Bi2LaO4Br [P4/mmm], uniaxially strained by -1.6% along [100] by PBEsol => static permittivity 30.0
RbCuF3 [I4/mcm] by r2SCAN and HSE06 => static permittivity 6.0
Rh2CoO4 [Fd-3m] by r2SCAN+U and HSE06 => static permittivity 10.1
ordered MgS0.5Te0.5 [R3m], [1-100], [0001] shear strain component = +4.5% by r²SCAN => static permittivity 7.2